Calculated properties

r2SCAN with HSE06 band edges predicts that germanium substituting for arsenic (GeAs) in FeAs$_{4}$ (C222$_{1}$) (8c site at fractional coordinates (0.22, 0.48, 0.7), growth optimized for forming this defect) has a formation energy with Fermi level at valence band top (charge 0) of 1.12 eV and a formation energy with Fermi level at valence band top (charge -1) of 1.14 eV.

r2SCAN predicts that SrPdZnSn$_{2}$ (P4/nmm) has a nearest neighbours (Pd–Sn) of 2.66 Å, a nearest neighbours (Zn–Sn) of 2.77 Å and a nearest neighbours (Sr–Sn) of 3.46 Å.